First-principles data

According to DFT (LDA), Al4PdPt (No. 123) has an E_mix (ref. PdAl2 and PtAl2, both Fm-3m) of 1.660 meV atom⁻¹.